At the r²SCAN level, monoclinic Ba1 P2 Rh2 (#15) shows a second-order elastic constant C44 of 45.0 GPa, a second-order elastic constant C55 of 49.3 GPa, a second-order elastic constant C66 of 54.0 GPa, a second-order elastic constant C15 of 12.8 GPa, a second-order elastic constant C25 of 0.0 GPa and a second-order elastic constant C35 of 14.2 GPa.
According to r²SCAN, orthorhombic Cr1 Mo2 (#63) has a maximum spin moment within an atomic sphere of 1.24 μ_B.
According to r²SCAN with HSE06 band edges, O vacancy in BaSr3Ti4O12 (P4/mmm) (site 2h at 0.5 0.5 0.25) (remark: further charges may be stable; By its imaginary polar vibration the perfect crystal would distort at 0 K, and these numbers are for the undistorted form) has a (2+/1+) double donor level above the valence band of 3.28 eV, a (2+/1+) double donor level below the conduction band of 0.00 eV, a (1+/0) donor level above the valence band of 3.29 eV and a (1+/0) donor level below the conduction band of 0.00 eV.
At the HSE12s level, tetragonal Pt2 Pu1 Si2 (#129) (remark: not the ground state) shows a DOS within ~0.4 eV of EF of 0.378 states/eV per atom, a spin polarization P close to the Fermi level of -2.52 % and a highest spin magnetic moment among all atomic sites of 4.941 μ_B.
According to r²SCAN, the (10-10) surface of CeCuPb (P63/mmc) (ending in half a plane of Ce over CuPb) has a site-projected magnetic moment of the outermost Ce atoms of 1.08 μ_B.
According to r²SCAN, triclinic Ag8 As3 S16 Sb5 (#1) has a second-order elastic constant C44 of 20.8 GPa, a second-order elastic constant C55 of 18.8 GPa, a second-order elastic constant C66 of 16.5 GPa, a second-order elastic constant C14 of -2.3 GPa, a second-order elastic constant C15 of 0.7 GPa and a second-order elastic constant C16 of 0.1 GPa.
According to r²SCAN, the tetragonal P2 Ru2 Y1 (103) surface (#139) (top layer Ru, then P) has an E_surf of 1.49 J m-2.
According to HSE06 with spin–orbit coupling, electrons as charge carriers in hexagonal O9 Si3 Sn1 Sr1 (#188) has a maximum power factor per unit relaxation time (PF/τ) at 300 K of 3.0 ×10¹⁰ W/(m K² s), a maximum power factor per unit relaxation time (PF/τ) at 600 K of 7.9 ×10¹⁰ W/(m K² s) and a maximum power factor per unit relaxation time (PF/τ) at 900 K of 15 ×10¹⁰ W/(m K² s).